Computed values

[r2SCAN+rVV10] Y3GaSe6 (yttrium gallium selenide) (Cmc2_1): mean net atomic charge of Y from Bader analysis = 1.97 e, mean net atomic charge of Ga from Bader analysis = 1.08 e, mean net atomic charge of Se from Bader analysis = -1.17 e
[r2SCAN] ScV6Ge6 (scandium vanadium germanide) (P6/mmm): mean net atomic charge of Sc from Bader analysis = 1.53 e, mean net atomic charge of V from Bader analysis = 0.69 e, mean net atomic charge of Ge from Bader analysis = -0.94 e